Calculated properties

At the DFT-r2SCAN level, ZrTa<sub>2</sub>Nb<sub>3</sub>N<sub>6</sub> (Pm) shows a conventional cell volume of 130.1 Å³ and a number of atoms in the cell of 12.